1. zirconium diiodide (space group P-1, no. 2): r2SCAN+rVV10 energy above the hull (EAH) 59 meV per atom, energy of cohesion 3.95 eV atom⁻¹, density 5.54 g/cc, formation energy E_f calculated with spin–orbit coupling (SOC) -0.973 eV atom⁻¹; vs measured: ZrI2 (phase not stated): formation enthalpy = -259 kJ/mol (298 K)
2. TeCl (space group C2/m, no. 12): r2SCAN+rVV10 energy above the hull (EAH) 29 meV per atom, energy of cohesion 2.40 eV atom⁻¹, density 4.61 g/cc, formation energy E_f calculated with spin–orbit coupling (SOC) -0.484 eV atom⁻¹
3. SrMgCu2H6 (space group C2/c, no. 15): DFT-r2SCAN energy above the hull (EAH) 45 meV per atom, energy of cohesion 2.79 eV atom⁻¹, density 3.82 g/cc
4. AgCuScF6 (space group C2/c): r2SCAN+U energy above the hull (EAH) 56 meV per atom, density 4.25 g/cc